r2SCAN+rVV10 predicts that a (0 2 1)-oriented MnSmCsSe$_3$ surface (space group Cmcm, orthorhombic) (terminated by half a plane of Sm, with Se beneath) (remark: 4f levels left out) has a calculated surface electronic gap of 1.83 eV.
optPBE-vdW predicts that Bi$_2$YbO$_4$I (space group P4/mmm, tetragonal) has an E$_{form}$ of -1.82 eV per atom.